Calculations on a tetragonal TiAlN2(001) [rock salt (100)]/tetragonal SrTiN2(001) junction with r²SCAN+rVV10 yield a smallest cross-interface atomic separation of 1.90 Å and an interfacial dipole shift of 1.05 eV.
Calculations on a hexagonal AuSn(0001)/monoclinic MoO2(10-1) junction with r²SCAN+rVV10 yield a smallest cross-interface atomic separation of 2.11 Å.
Calculations on a fluorite-type NiSi2(110)/rhombohedral LiNbO3(11-20) junction with r²SCAN+rVV10 yield a smallest cross-interface atomic separation of 1.68 Å.
With r²SCAN+rVV10, we obtain for Fm-3m ScSb(100) on F-43m BeSe(100) a smallest cross-interface atomic separation of 2.40 Å and an interfacial dipole shift of -0.547 eV.